{"compound": "YbU4N5", "space_group": "R-3m", "method": "r²SCAN", "calculated band gap E_g [eV]": 0.00}
{"compound": "intermetallic Co3Zn", "space_group": "P-6m2", "method": "r²SCAN", "density of states within about 0.2 eV of the Fermi energy [states/eV per atom]": 0.820, "⟨v_F⟩ [10⁵ m/s]": 2.845, "spin polarization around the Fermi energy [%]": -65.10, "largest single-site spin moment (m_max) [Bohr magnetons]": 1.906}